{"compound": "orthorhombic CaZr2SeO8", "space_group": "Cmmm, #65", "system": "cell parameters taken from CaZr2TeO8", "method": "HISS", "calculated minimum direct energy gap [eV]": 4.234}